Computed values

## Li2MgGeO4 [Pmn21]
r²SCAN results
vibrational entropy (50 K): 4.0 J/(mol K)
vibrational entropy (100 K): 20.8 J/(mol K)
vibrational entropy (200 K): 68.8 J/(mol K)
vibrational entropy (298 K): 117.6 J/(mol K)
vibrational entropy (600 K): 232.0 J/(mol K)
vibrational entropy (1000 K): 328.0 J/(mol K)

## AgGaTeSe [Cc]
r2SCAN+rVV10 results
vibrational entropy (50 K): 34.4 J/(mol K)
vibrational entropy (100 K): 75.2 J/(mol K)
vibrational entropy (200 K): 133.6 J/(mol K)
vibrational entropy (298 K): 170.8 J/(mol K)
vibrational entropy (600 K): 239.2 J/(mol K)
vibrational entropy (1000 K): 290.0 J/(mol K)

## BiZn2O2(PO4) [No. 62]
r²SCAN results
vibrational entropy (50 K): 19 J/(mol K)
vibrational entropy (100 K): 62 J/(mol K)
vibrational entropy (200 K): 144 J/(mol K)
vibrational entropy (298 K): 211 J/(mol K)
vibrational entropy (600 K): 355 J/(mol K)
vibrational entropy (1000 K): 475 J/(mol K)

## CuFe2InSe4 [No. 121]
r²SCAN results
vibrational entropy (50 K): 45.6 J/(mol K)
vibrational entropy (100 K): 117.6 J/(mol K)
vibrational entropy (200 K): 228.8 J/(mol K)
vibrational entropy (298 K): 302.4 J/(mol K)
vibrational entropy (600 K): 438.4 J/(mol K)
vibrational entropy (1000 K): 539.2 J/(mol K)

## ilmenite-type MnTiO3
r2SCAN+U results
vibrational entropy (50 K): 3.5 J/(mol K)
vibrational entropy (100 K): 18.0 J/(mol K)
vibrational entropy (200 K): 55.5 J/(mol K)
vibrational entropy (298 K): 90.0 J/(mol K)
vibrational entropy (600 K): 165.0 J/(mol K)
vibrational entropy (1000 K): 226.0 J/(mol K)
lab value: standard entropy = 25.3 cal/(mol K) (298 K)

## Ga2Ti7O6 [No. 12]
r²SCAN results
vibrational entropy (50 K): 9 J/(mol K)
vibrational entropy (100 K): 56 J/(mol K)
vibrational entropy (200 K): 180 J/(mol K)
vibrational entropy (298 K): 288 J/(mol K)
vibrational entropy (600 K): 520 J/(mol K)
vibrational entropy (1000 K): 705 J/(mol K)

## PrCu2Si2 [I4/mmm]
r²SCAN results
vibrational entropy (50 K): 11.5 J/(mol K)
vibrational entropy (100 K): 45.0 J/(mol K)
vibrational entropy (200 K): 105.0 J/(mol K)
vibrational entropy (298 K): 148.5 J/(mol K)
vibrational entropy (600 K): 231.5 J/(mol K)
vibrational entropy (1000 K): 294.5 J/(mol K)

## YBS3 [No. 14]
r²SCAN results
vibrational entropy (50 K): 9.5 J/(mol K)
vibrational entropy (100 K): 35.5 J/(mol K)
vibrational entropy (200 K): 85.0 J/(mol K)
vibrational entropy (298 K): 123.0 J/(mol K)
vibrational entropy (600 K): 199.5 J/(mol K)
vibrational entropy (1000 K): 261.0 J/(mol K)

## orthorhombic GdFeO3
r2SCAN+U results
vibrational entropy (50 K): 7.0 J/(mol K)
vibrational entropy (100 K): 25.5 J/(mol K)
vibrational entropy (200 K): 67.5 J/(mol K)
vibrational entropy (298 K): 104.0 J/(mol K)
vibrational entropy (600 K): 181.0 J/(mol K)
vibrational entropy (1000 K): 242.5 J/(mol K)

## Gd6NiTe2 [No. 189]
r2SCAN+rVV10 results
vibrational entropy (50 K): 72.9 J/(mol K)
vibrational entropy (100 K): 184.5 J/(mol K)
vibrational entropy (200 K): 327.6 J/(mol K)
vibrational entropy (298 K): 414.0 J/(mol K)
vibrational entropy (600 K): 569.7 J/(mol K)
vibrational entropy (1000 K): 684.0 J/(mol K)

## AgSbO3 [No. 12]
r²SCAN results
vibrational entropy (50 K): 15.0 J/(mol K)
vibrational entropy (100 K): 39.5 J/(mol K)
vibrational entropy (200 K): 82.5 J/(mol K)
vibrational entropy (298 K): 117.5 J/(mol K)
vibrational entropy (600 K): 192.5 J/(mol K)
vibrational entropy (1000 K): 253.5 J/(mol K)

## BaSn3 [No. 194]
r²SCAN results
vibrational entropy (50 K): 42.8 J/(mol K)
vibrational entropy (100 K): 97.2 J/(mol K)
vibrational entropy (200 K): 162.0 J/(mol K)
vibrational entropy (298 K): 200.8 J/(mol K)
vibrational entropy (600 K): 270.0 J/(mol K)
vibrational entropy (1000 K): 320.8 J/(mol K)
lab value: standard entropy = 188 J/(mol K) (298 K)

## MgAgP [No. 216]
r²SCAN results
vibrational entropy (50 K): 14.7 J/(mol K)
vibrational entropy (100 K): 38.4 J/(mol K)
vibrational entropy (200 K): 76.8 J/(mol K)
vibrational entropy (298 K): 103.5 J/(mol K)
vibrational entropy (600 K): 153.9 J/(mol K)
vibrational entropy (1000 K): 191.4 J/(mol K)

## InSbO4 [P21/c]
r²SCAN results
vibrational entropy (50 K): 6.0 J/(mol K)
vibrational entropy (100 K): 25.2 J/(mol K)
vibrational entropy (200 K): 70.2 J/(mol K)
vibrational entropy (298 K): 109.8 J/(mol K)
vibrational entropy (600 K): 198.0 J/(mol K)
vibrational entropy (1000 K): 270.6 J/(mol K)

## YbCdSn [No. 189]
r²SCAN results
vibrational entropy (50 K): 28.2 J/(mol K)
vibrational entropy (100 K): 66.9 J/(mol K)
vibrational entropy (200 K): 114.3 J/(mol K)
vibrational entropy (298 K): 143.4 J/(mol K)
vibrational entropy (600 K): 195.3 J/(mol K)
vibrational entropy (1000 K): 233.4 J/(mol K)

## MgCN2 [No. 194]
r²SCAN results
vibrational entropy (50 K): 1.6 J/(mol K)
vibrational entropy (100 K): 9.2 J/(mol K)
vibrational entropy (200 K): 33.6 J/(mol K)
vibrational entropy (298 K): 56.4 J/(mol K)
vibrational entropy (600 K): 107.6 J/(mol K)
vibrational entropy (1000 K): 152.0 J/(mol K)

## CaMgCoF6 [No. 163]
r2SCAN+U results
vibrational entropy (50 K): 11.7 J/(mol K)
vibrational entropy (100 K): 48.6 J/(mol K)
vibrational entropy (200 K): 133.2 J/(mol K)
vibrational entropy (298 K): 203.4 J/(mol K)
vibrational entropy (600 K): 346.5 J/(mol K)
vibrational entropy (1000 K): 457.2 J/(mol K)

## CuSn2As3 [Cc]
r2SCAN+rVV10 results
vibrational entropy (50 K): 31.8 J/(mol K)
vibrational entropy (100 K): 84.6 J/(mol K)
vibrational entropy (200 K): 166.8 J/(mol K)
vibrational entropy (298 K): 222.0 J/(mol K)
vibrational entropy (600 K): 324.0 J/(mol K)
vibrational entropy (1000 K): 399.6 J/(mol K)

## Ti6C5 [No. 12]
r²SCAN results
vibrational entropy (50 K): 2 J/(mol K)
vibrational entropy (100 K): 18 J/(mol K)
vibrational entropy (200 K): 79 J/(mol K)
vibrational entropy (298 K): 145 J/(mol K)
vibrational entropy (600 K): 302 J/(mol K)
vibrational entropy (1000 K): 434 J/(mol K)

## CrGeS3 [No. 11]
r2SCAN+rVV10 results
vibrational entropy (50 K): 10.0 J/(mol K)
vibrational entropy (100 K): 35.5 J/(mol K)
vibrational entropy (200 K): 90.5 J/(mol K)
vibrational entropy (298 K): 132.5 J/(mol K)
vibrational entropy (600 K): 214.5 J/(mol K)
vibrational entropy (1000 K): 277.5 J/(mol K)

## Cs4Au2BiSb [No. 38]
r2SCAN+rVV10 results
vibrational entropy (50 K): 147.2 J/(mol K)
vibrational entropy (100 K): 264.0 J/(mol K)
vibrational entropy (200 K): 396.0 J/(mol K)
vibrational entropy (298 K): 474.4 J/(mol K)
vibrational entropy (600 K): 613.6 J/(mol K)
vibrational entropy (1000 K): 715.2 J/(mol K)

## tetragonal Ba2YCu3O6
r²SCAN results
vibrational entropy (50 K): 28 J/(mol K)
vibrational entropy (100 K): 95 J/(mol K)
vibrational entropy (200 K): 220 J/(mol K)
vibrational entropy (298 K): 314 J/(mol K)
vibrational entropy (600 K): 505 J/(mol K)
vibrational entropy (1000 K): 654 J/(mol K)

## SrAl2C2 [No. 164]
r²SCAN results
vibrational entropy (50 K): 4.0 J/(mol K)
vibrational entropy (100 K): 17.5 J/(mol K)
vibrational entropy (200 K): 52.5 J/(mol K)
vibrational entropy (298 K): 85.0 J/(mol K)
vibrational entropy (600 K): 159.0 J/(mol K)
vibrational entropy (1000 K): 219.5 J/(mol K)

## LiSr2Be(B2O5)(BO3) [No. 14]
r²SCAN results
vibrational entropy (50 K): 18 J/(mol K)
vibrational entropy (100 K): 63 J/(mol K)
vibrational entropy (200 K): 158 J/(mol K)
vibrational entropy (298 K): 240 J/(mol K)
vibrational entropy (600 K): 432 J/(mol K)
vibrational entropy (1000 K): 602 J/(mol K)